DFT results

1. Li2InGaTe4 in I-4: Meep, on r2SCAN+rVV10 with the gap of HSE06 wire-grid extinction ratio at 248 nm 51.4 dB, wire-grid transmittance at 248 nm 42 %
2. AgCuSnTe3 in P21/m, no. 11: Meep, on r2SCAN+rVV10 wire-grid extinction ratio at 248 nm 20.1 dB, wire-grid transmittance at 248 nm 43 %
3. zirconium diselenide in R-3m, no. 166, gap: HSE06, wavelength: 248, period: 100, width: 30, height: 150: Meep, on r2SCAN with the gap of HSE06 wire-grid extinction ratio at 248 nm 37.5 dB, wire-grid transmittance at 248 nm 37 %